{"compound": "intermetallic Pd2In3", "space_group": "P-3m1", "system": "Sn_Pd center, 8.33% Sn", "method": "DFT (PBEsol)", "density of electronic states g(E) within roughly 0.4 eV on either side of the Fermi level [states/eV per atom]": 0.261}